| Formula | Space group | Functional | Result |
|---|---|---|---|
| NbLuSr2O6 | P21/c, No. 14 | DFT (r2SCAN) | unit cell volume (20 atoms) 276.2 Å³ |
| Zn2Ni9Fe | P4/mmm, No. 123 | DFT (PBEsol) | unit cell volume (Z = 1) 129.4 Å³; volume per atom 10.78 Å³ |